First-principles data

| formula | symmetry | method | result |
|---|---|---|---|
| Zn3Ni2V | P4/mmm | DFT (PBEsol) | volume of the conventional unit cell (6 atoms) 72.20 Å³ |
| Ir4Be3Zn2 | I4/mmm | r2SCAN meta-GGA | cell volume V 212.2 Å³; number of atoms in the cell 18 |
| GeTe | F-43m | r2SCAN meta-GGA | cell volume V 301.6 Å³; number of formula units Z 4 |
| MgSrS2O8 | R-3 | vdW-DF3-opt1 | unit cell volume (hexagonal axes) 413.7 Å³; number of formula units Z 3 |
| NiTeSe | Pmn2_1 | MACE-MPA-0 (machine-learned potential) | conventional cell volume 122.9 Å³; number of atoms in the cell 6 |
| Pd9Fe2Mn | P4/mmm | DFT (PBE) | volume of the conventional unit cell (Z = 1) 178.0 Å³ |
| Al2CaSi6O16 | P1 | r2SCAN meta-GGA | cell volume V 352.0 Å³; number of atoms in the cell 25 |
| CrB-type AlZr | Cmcm | r2SCAN meta-GGA | unit cell volume 157.0 Å³; number of formula units Z 4 |